Calculations on In$_2$Te$_3$ (space group #9) (wavelength: 405, thickness: 500, diameter: 20, bias: 1.2, gap: HSE06, bands: semilocal) with AMSET (on r²SCAN's bands) yield a photodiode electron mobility μ$_n$ of 413.2 cm² V⁻¹ s⁻¹ and a μ$_p$ in the photodiode of 75.3 cm² V⁻¹ s⁻¹.
With r2SCAN, we obtain for La5PtAg2 (space group Pbam) an ε$_2$ at 0.5 eV excluding the intraband (Drude) term of 72, an ε$_2$ at 0.75 eV excluding the intraband (Drude) term of 55, an ε$_2$ at 1 eV excluding the intraband (Drude) term of 46, an ε$_2$ at 1.25 eV excluding the intraband (Drude) term of 35, an ε$_2$ at 1.5 eV excluding the intraband (Drude) term of 26 and an ε$_2$ at 2 eV excluding the intraband (Drude) term of 16.
With PBEsol, we obtain for CsAlF$_4$ (space group #123) (at the lattice parameters of RbAlF$_4$) a calculated min. direct gap of 7.655 eV.
With r2SCAN, we obtain for CaMg$_9$Au$_3$ (space group #12) an ε$_2$ at 3 eV excluding the intraband (Drude) term of 6.0 and an ε$_2$ at 5 eV excluding the intraband (Drude) term of 2.6.